Y2ScInN4 in P4/mmm, -1% biaxial strain in the (001) plane
functional: HSE06
volume per atom: 13.1 Å^3/atom

InGaO₂(112̄0) in R3̄m, #166, 6.0-Å-thick slab
functional: HSE06
remark: doubtful: it includes the strain energy of another functional's geometry
surface energy σ: 1.16 J m⁻²